Compound; Space group; Theory; Conventional cell volume [Å³]; Number of atoms in the cell
HfTa2Nb2N5; I4mm; PBEsol; 214.1; 20